DFT results

formula & space group & theory & result \\
\hline
Sr2Ag7Al12 & P-6 & DFT (r2SCAN) & average Bader charge of Sr 1.35 e; average Bader charge of Ag -1.96 e; average Bader charge of Al 0.92 e \\
monoclinic ferric orthophosphate & P2_1/c & r2SCAN+U & average Bader charge of Fe 2.02 e; average Bader charge of P 3.91 e; average Bader charge of O -1.48 e \\
Hf2VCr3 & R-3m & DFT (r2SCAN) & average Bader charge of Hf 1.13 e; average Bader charge of V -0.04 e; average Bader charge of Cr -0.74 e \\
Nb2Si & I4/mcm & DFT (r2SCAN) & average Bader charge of Nb 0.65 e; average Bader charge of Si -1.30 e \\
Nb4MoRu & P4/mmm & DFT (r2SCAN) & average Bader charge of Nb 0.46 e; average Bader charge of Mo -0.59 e; average Bader charge of Ru -1.24 e \\
C10H6Cl4GaNSe2 & P-1 & r2SCAN+rVV10 & average Bader charge of N -1.15 e; average Bader charge of H 0.09 e; average Bader charge of Ga 1.64 e; average Bader charge of C 0.02 e; average Bader charge of Se 0.61 e; average Bader charge of Cl -0.62 e \\
CaLaMgZn & P4mm & DFT (r2SCAN) & average Bader charge of Ca 1.24 e; average Bader charge of La 0.90 e; average Bader charge of Mg -0.72 e; average Bader charge of Zn -1.42 e \\
C11H10O2 & P2_1 & r2SCAN+rVV10 & average Bader charge of C 0.12 e; average Bader charge of H 0.11 e; average Bader charge of O -1.20 e \\
Rb3SnSb3 & Cm & r2SCAN+rVV10 & average Bader charge of Rb 0.73 e; average Bader charge of Sn -0.06 e; average Bader charge of Sb -0.71 e \\
Tl2CdBr2Cl2 & Ama2 & r2SCAN+rVV10 & average Bader charge of Tl 0.73 e; average Bader charge of Cd 1.08 e; average Bader charge of Br -0.60 e; average Bader charge of Cl -0.67 e \\
La3RuPd2 & P4/mmm & DFT (r2SCAN) & average Bader charge of La 1.32 e; average Bader charge of Ru -1.43 e; average Bader charge of Pd -1.27 e \\
Tl3AcSb2Te6 & C2/m & r2SCAN+rVV10 & average Bader charge of Tl 0.44 e; average Bader charge of Ac 1.87 e; average Bader charge of Sb 0.68 e; average Bader charge of Te -0.76 e \\
Hg7SnP4Br6 & P2_13 & r2SCAN+rVV10 & average Bader charge of Hg 0.39 e; average Bader charge of Sn 1.13 e; average Bader charge of P -0.09 e; average Bader charge of Br -0.59 e \\
KCrSnO4 & Pm & r2SCAN+U & average Bader charge of K 0.87 e; average Bader charge of Cr 1.84 e; average Bader charge of Sn 2.49 e; average Bader charge of O -1.30 e \\
La3Ga4Ge2 & C2/m & DFT (r2SCAN) & average Bader charge of La 1.41 e; average Bader charge of Ga -0.55 e; average Bader charge of Ge -1.03 e \\
GdYO3 & Pnma & DFT (r2SCAN) & average Bader charge of Gd 2.11 e; average Bader charge of Y 2.20 e; average Bader charge of O -1.44 e \\
Rb2PbZnO4 & I-4 & DFT (r2SCAN) & average Bader charge of Rb 0.84 e; average Bader charge of Pb 1.86 e; average Bader charge of Zn 1.30 e; average Bader charge of O -1.21 e \\
Y3SbS6 & Cmc21 & DFT (r2SCAN) & average Bader charge of Y 2.05 e; average Bader charge of Sb 1.25 e; average Bader charge of S -1.23 e \\
Ba20Ru11IrO48 & Pm & DFT (r2SCAN) & average Bader charge of Ba 1.61 e; average Bader charge of Ru 1.90 e; average Bader charge of Ir 1.61 e; average Bader charge of O -1.14 e \\
CuPdRhSe4 & Imma & DFT (r2SCAN) & average Bader charge of Cu 0.47 e; average Bader charge of Pd 0.34 e; average Bader charge of Rh 0.38 e; average Bader charge of Se -0.30 e \\
La3Co2Ge4 & C2/m & DFT (r2SCAN) & average Bader charge of La 1.40 e; average Bader charge of Co -0.28 e; average Bader charge of Ge -0.91 e \\
C7H6CuMo2N4O7 & P-1 & r2SCAN+rVV10 & average Bader charge of Cu 1.20 e; average Bader charge of Mo 2.78 e; average Bader charge of C 0.44 e; average Bader charge of O -1.02 e; average Bader charge of N -1.03 e; average Bader charge of H 0.24 e \\
C8H6Br2CuN2 & C2/m & r2SCAN+rVV10 & average Bader charge of Cu 0.93 e; average Bader charge of C 0.26 e; average Bader charge of N -1.28 e; average Bader charge of H 0.11 e; average Bader charge of Br -0.56 e \\
Nb4Mo11B20 & Immm & DFT (r2SCAN) & average Bader charge of Nb 1.46 e; average Bader charge of Mo 0.77 e; average Bader charge of B -0.71 e \\
HfZrMnIr & F-43m & DFT (r2SCAN) & average Bader charge of Hf 1.53 e; average Bader charge of Zr 1.56 e; average Bader charge of Mn -0.61 e; average Bader charge of Ir -2.47 e \\
Y8Rh5C12 & C2/m & DFT (r2SCAN) & average Bader charge of Y 1.85 e; average Bader charge of Rh -0.64 e; average Bader charge of C -0.96 e \\
Tl2GeTe5 & P4/mbm & r2SCAN+rVV10 & average Bader charge of Tl 0.47 e; average Bader charge of Ge 0.41 e; average Bader charge of Te -0.27 e \\
Na6IrO6(O2) & P-1 & DFT (r2SCAN) & average Bader charge of Na 0.88 e; average Bader charge of Ir 2.41 e; average Bader charge of O -0.96 e \\
YFeRuSi2 & I-4m2 & DFT (r2SCAN) & average Bader charge of Y 1.73 e; average Bader charge of Fe 0.08 e; average Bader charge of Ru -1.14 e; average Bader charge of Si -0.34 e \\
MnFe3(PO4)4 & Pmn2_1 & r2SCAN+U & average Bader charge of Mn 1.94 e; average Bader charge of Fe 2.03 e; average Bader charge of P 3.88 e; average Bader charge of O -1.47 e \\
Sb2OTe2 & C2/m & r2SCAN+rVV10 & average Bader charge of Sb 1.08 e; average Bader charge of O -1.28 e; average Bader charge of Te -0.44 e \\
TbVB4 & Pbam & DFT (r2SCAN) & average Bader charge of Tb 1.62 e; average Bader charge of V 1.14 e; average Bader charge of B -0.69 e \\